crystal  space group  method  magnetic moment [μB/formula unit]
W2O5  P2/m, no. 10  r2SCAN+U  0.00
RbNb(PO4)2  R-3, no. 148  r²SCAN  0.00